DFT results

## In4Te2S in P21212, no. 18, temperature: 300, doping: 19
scattering in proportion to the density of states in r2SCAN with spin-orbit coupling results
Seebeck coefficient at 300 K and an electron concentration of 10¹⁹ cm⁻³ (scattering rate proportional to the DOS): -84 uV/K
thermopower at 300 K for 10¹⁹ cm⁻³ hole doping with a scattering rate proportional to the density of states: 226 uV/K